Simulation summary

With r²SCAN, we obtain for RhAg3F6 (C2/m) an elastic stiffness C11 of 82.6 GPa, an elastic stiffness C12 of 52.6 GPa, an elastic stiffness C13 of 83.2 GPa, an elastic stiffness C22 of 67.2 GPa, an elastic stiffness C23 of 56.4 GPa and an elastic stiffness C33 of 140 GPa.
Calculations on disilicon hexabromide (C2/m) with r²SCAN+rVV10 yield an elastic stiffness C44 of 2.7 GPa, an elastic stiffness C55 of 4.0 GPa, an elastic stiffness C66 of 6.7 GPa, an elastic stiffness C15 of 1.0 GPa, an elastic stiffness C25 of 0.0 GPa and an elastic stiffness C35 of -0.7 GPa.
With r²SCAN, we obtain for Ga2Ca3P4 (C2/c) an elastic stiffness C46 of -5.8 GPa.
With r²SCAN+rVV10, we obtain for VTaSe3 (C2/m) an elastic stiffness C46 of 1.8 GPa.
Calculations on PbSr2Ge2 (Cmmm) with r²SCAN yield an elastic stiffness C11 of 87.4 GPa, an elastic stiffness C12 of 22.9 GPa, an elastic stiffness C13 of 24.4 GPa, an elastic stiffness C22 of 84.1 GPa, an elastic stiffness C23 of 14.5 GPa and an elastic stiffness C33 of 79.0 GPa.
Calculations on AlCr2B6 (P6/mmm) with r²SCAN yield an elastic stiffness C11 of 604 GPa, an elastic stiffness C12 of 116 GPa, an elastic stiffness C13 of 80.8 GPa, an elastic stiffness C33 of 402 GPa and an elastic stiffness C44 of 137 GPa.
With r²SCAN, we obtain for Al3Mn4V (P4/mmm) an elastic stiffness C11 of 126 GPa, an elastic stiffness C12 of 76.0 GPa, an elastic stiffness C13 of 73.1 GPa, an elastic stiffness C33 of 142 GPa, an elastic stiffness C44 of 114 GPa and an elastic stiffness C66 of 112 GPa.
With r²SCAN+rVV10 and r²SCAN, we obtain for Sr3SnS4 (Pmm2) an elastic stiffness C11 of 96.8 GPa, an elastic stiffness C12 of 18.6 GPa, an elastic stiffness C13 of 44.9 GPa, an elastic stiffness C22 of 122 GPa, an elastic stiffness C23 of 17.8 GPa and an elastic stiffness C33 of 88.4 GPa.
Calculations on Fe4PrP12 (Im-3) with r²SCAN yield an elastic stiffness C11 of 347 GPa, an elastic stiffness C12 of 73.3 GPa and an elastic stiffness C44 of 125 GPa.
With r²SCAN, we obtain for ordered Ba0.5Sr1.5Si (Pmc2_1) an elastic stiffness C11 of 55.1 GPa, an elastic stiffness C12 of 22.3 GPa, an elastic stiffness C13 of 16.1 GPa, an elastic stiffness C22 of 53.1 GPa, an elastic stiffness C23 of 20.2 GPa and an elastic stiffness C33 of 45.2 GPa.
With r²SCAN, we obtain for PdNi3TiHf2As4 (Pm) an elastic stiffness C11 of 213 GPa, an elastic stiffness C12 of 104 GPa, an elastic stiffness C13 of 93.4 GPa, an elastic stiffness C22 of 226 GPa, an elastic stiffness C23 of 110 GPa and an elastic stiffness C33 of 269 GPa.
With r²SCAN, we obtain for Ru3NiP4 (Pm) an elastic stiffness C44 of 95.3 GPa, an elastic stiffness C55 of 96.4 GPa, an elastic stiffness C66 of 81.4 GPa, an elastic stiffness C15 of 4.8 GPa, an elastic stiffness C25 of 12.3 GPa and an elastic stiffness C35 of -6.6 GPa.
With r²SCAN, we obtain for InScY2N (P4/mmm) an elastic stiffness C11 of 197 GPa, an elastic stiffness C12 of 35.7 GPa, an elastic stiffness C13 of 56.5 GPa, an elastic stiffness C33 of 184 GPa, an elastic stiffness C44 of 80.7 GPa and an elastic stiffness C66 of 62.0 GPa.
Calculations on caesium tin iodide (P4/mbm) with r²SCAN+rVV10 yield an elastic stiffness C11 of 25.8 GPa, an elastic stiffness C12 of 15.6 GPa, an elastic stiffness C13 of 11.8 GPa, an elastic stiffness C33 of 43.2 GPa, an elastic stiffness C44 of 5.9 GPa and an elastic stiffness C66 of 16.2 GPa.
With r²SCAN+rVV10 and r²SCAN, we obtain for Bi2Ca4Te (I-42d) an elastic stiffness C11 of 82.3 GPa, an elastic stiffness C12 of 19.3 GPa, an elastic stiffness C13 of 18.8 GPa, an elastic stiffness C33 of 76.8 GPa, an elastic stiffness C44 of 20.0 GPa and an elastic stiffness C66 of 22.4 GPa.
Calculations on NbSi (Pnma) with r²SCAN yield an elastic stiffness C44 of 107 GPa, an elastic stiffness C55 of 99.0 GPa and an elastic stiffness C66 of 153 GPa.